C54 TiSi2 (Fddd), +3% biaxial strain in the (001) plane by PBEsol => largest Ti–ligand distance in the first coordination shell 2.821 Å, perpendicular strain ε_⊥ along the (001) normal -0.879 %